DFT results

InAlN$_{2}$(120) surface (space group Pmc2$_{1}$, orthorhombic)
functional: r²SCAN
surface energy γ: 1.81 J/m^2

Ti3Mo2GeC4 (space group P63/mmc), (10-11) surface
functional: GGA-PBEsol
surface energy γ: 2.33 J/m^2

Mg$_{5}$TeSe$_{3}$S(30$\bar{4}$) surface (space group P2$_{1}$, monoclinic)
functional: r²SCAN
surface energy γ: 0.48 J/m^2

AgCu$_{2}$O$_{4}$(11$\bar{1}$) surface (space group P2$_{1}$, monoclinic)
functional: r²SCAN
surface energy γ: 0.91 J/m^2

La$_{3}$GaSe$_{6}$(021) surface (space group Cmc2$_{1}$, orthorhombic)
functional: r2SCAN+rVV10
surface energy γ: 0.60 J/m^2

Pd$_{4}$Cu$_{3}$Si(100) surface (space group I4/mmm, tetragonal)
functional: r²SCAN
surface energy γ: 1.53 J/m^2

ReTeSe(001) surface (space group P$\bar{1}$, triclinic)
functional: r²SCAN
surface energy γ: 0.04 J/m^2

La$_{16}$SmIr$_{15}$O$_{48}$(100) surface (space group P$\bar{1}$, triclinic)
functional: r²SCAN
remark: may be polar
surface energy γ: 1.50 J/m^2